| formula | symmetry | case | method | remark | magnetization M [Bohr magnetons per atom] |
|---|---|---|---|---|---|
| Ni7Mg | Fm-3m | +0.5% (001) biaxial strain | r2SCAN | doubtful | 0.5 |